Calculated properties

Within r2SCAN+U and HSE06, triclinic SrMgFe(PO4)2 (P-1) is found to have an electronic permittivity of 2.80, an ionic permittivity of 6.77, a refractive index of 1.67, a birefringence of 0.032, a reflectance below the gap of 0.064 and an electronic polarisability of 13.9 Å³ per formula unit. orthorhombic Ag2BiO3 (Pnn2) was studied in r²SCAN, where its electronic permittivity equals 8.43, its ionic permittivity equals 12.7, its refractive index equals 2.90, its birefringence equals 0.151, its reflectance below the gap equals 0.238 and its electronic polarisability equals 15.5 Å³ per formula unit. tetragonal Sr2Ca2SbAsO (I4mm) was studied in HSE, where its electronic permittivity equals 6.89, its refractive index equals 2.62, its birefringence equals 0.088, its reflectance below the gap equals 0.201 and its electronic polarisability equals 28.7 Å³ per formula unit. trigonal W3MoSe4S4 (P3m1) was studied in r2SCAN and r2SCAN+rVV10, where its electronic permittivity equals 11.6, its ionic permittivity equals 0.13, its refractive index equals 3.40, its birefringence equals 1.348, its reflectance below the gap equals 0.298 and its electronic polarisability equals 43.1 Å³ per formula unit.